Simulation summary

Formula; Space group; Theory; Result
Ni6ZnAl5; Cmmm, orthorhombic; r2SCAN meta-GGA; "nearest-neighbour Ni–Al distance 2.46 Å; nearest-neighbour Ni–Zn distance 2.49 Å"
double perovskite Sr2CuIrO6; -; r2SCAN meta-GGA; "B/G 2.51; longitudinal sound velocity 5.46 km s⁻¹; transverse sound velocity 2.79 km s⁻¹; average sound velocity 3.12 km s⁻¹; Debye temperature (Θ_D) 403 K; κ_ph,min 1.2 W/m·K"